With r2SCAN with HSE06 band edges, we obtain for Sm on Sr's site in SrSi7P10 [P1] an unpaired electron count excluding 4f shells at charge +1 of 0.00 and an unpaired electron count excluding 4f shells at charge 0 of 1.
With r2SCAN with HSE06 band edges, we obtain for a Nd_Ga center in triclinic Al3 Ga1 O6 [No. 2] an unpaired electron count excluding 4f shells at charge +1 of 1 and an unpaired electron count excluding 4f shells at charge 0 of 0.00.
With r2SCAN with HSE06 band edges, we obtain for Tm on Sn's site in TiSnO4 [Cm] (site 2a at 0.68 0 0.15) an unpaired electron count excluding 4f shells at charge +1 of 0.00, an unpaired electron count excluding 4f shells at charge 0 of 1 and an unpaired electron count excluding 4f shells at charge -1 of 0.00.